DFT results

According to DFT-r2SCAN, SrCaB5O9Cl·H2O (P1) (remark: signs depend on the cell's orientation) has a r52 of -0.24 pm/V, a r61 of -0.22 pm/V, a r63 of -0.16 pm/V, a r43 of 0.09 pm/V, a r11 of 0.07 pm/V and a r22 of 0.02 pm/V.

At the DFT-r2SCAN level, Sr4Sn4O11 (P1) (remark: signs depend on the cell's orientation) shows a r23 of 7.95 pm/V, a r13 of 5.26 pm/V, a r32 of 4.56 pm/V, a r31 of -3.67 pm/V, a r33 of 3.21 pm/V and a r63 of -1.47 pm/V.

According to DFT-r2SCAN, ordered ZnGe0.5Si0.5P2 (I-4) (remark: signs depend on the cell's orientation) has a r63 of -2.47 pm/V, a r41 of -2.45 pm/V, a r51 of 0.24 pm/V and a r13 of 0.20 pm/V.

According to r2SCAN and r2SCAN+rVV10, SrSn3S4 (Pm) (remark: signs depend on the cell's orientation) has a r33 of 11.4 pm/V, a r62 of -4.58 pm/V, a r23 of -4.36 pm/V, a r11 of -2.95 pm/V, a r31 of -2.72 pm/V and a r53 of -2.55 pm/V.

At the r2SCAN and r2SCAN+rVV10 level, Ba2CdAs2 (Cmc21) (remark: signs depend on the cell's orientation) shows a r13 of 1.11 pm/V, a r33 of -0.96 pm/V, a r51 of 0.74 pm/V, a r23 of 0.37 pm/V and a r42 of -0.24 pm/V.

At the DFT-r2SCAN level, HfZrSi2O8 (I-4m2) (remark: signs depend on the cell's orientation) shows a r51 of 0.16 pm/V and a r13 of -0.05 pm/V.

At the r2SCAN and r2SCAN+rVV10 level, Hg2GeSe4 (I-4) (remark: signs depend on the cell's orientation) shows a r63 of -11.0 pm/V, a r41 of -6.99 pm/V, a r51 of 1.94 pm/V and a r13 of 0.91 pm/V.

According to r2SCAN and r2SCAN+rVV10, Cu3TaTe2Se2 (Cmm2) (remark: signs depend on the cell's orientation) has a r51 of -1.60 pm/V, a r13 of -1.20 pm/V, a r33 of 0.94 pm/V, a r23 of 0.56 pm/V and a r42 of 0.41 pm/V.

According to DFT-r2SCAN, melilite-type Ba2MgGe2O7 (remark: signs depend on the cell's orientation) has a r41 of 0.35 pm/V and a r63 of -0.01 pm/V.

According to DFT-r2SCAN, Ag3PdF7 (Cm) (remark: signs depend on the cell's orientation) has a r42 of -2.86 pm/V, a r23 of -2.20 pm/V, a r11 of 2.20 pm/V and a r53 of 0.92 pm/V.

According to r2SCAN and r2SCAN+rVV10, Mg2CdSeS2 (Cmc21) (remark: signs depend on the cell's orientation) has a r42 of 0.65 pm/V, a r23 of 0.58 pm/V, a r33 of -0.49 pm/V, a r51 of 0.43 pm/V and a r13 of 0.39 pm/V.

According to r2SCAN and r2SCAN+rVV10, tungsten oxytetrachloride (WOCl4) (I4) (remark: signs depend on the cell's orientation) has a r33 of 10.8 pm/V, a r13 of 2.64 pm/V, a r51 of 2.29 pm/V and a r41 of 0.31 pm/V.

At the DFT-r2SCAN level, ScIn2AlO6 (R3) (remark: signs depend on the cell's orientation) shows a r33 of -3.62 pm/V, a r13 of -1.85 pm/V, a r11 of 1.26 pm/V, a r51 of 0.06 pm/V, a r41 of -0.03 pm/V and a r22 of 0.02 pm/V.

According to r2SCAN and r2SCAN+rVV10, BaAg2GeSe2S2 (C2) (remark: signs depend on the cell's orientation) has a r12 of 4.15 pm/V, a r32 of -3.62 pm/V, a r43 of -3.53 pm/V, a r61 of 3.03 pm/V, a r22 of -1.41 pm/V and a r63 of -0.96 pm/V.

According to DFT-r2SCAN, ordered Ga0.75Al0.25P (P-43m) (remark: signs depend on the cell's orientation) has a r41 of -1.27 pm/V.

At the r2SCAN and r2SCAN+rVV10 level, ordered Mg0.5Cd0.5GeAs2 (I-4) (remark: signs depend on the cell's orientation) shows a r63 of -4.63 pm/V, a r41 of -4.42 pm/V, a r13 of 0.11 pm/V and a r51 of 0.10 pm/V.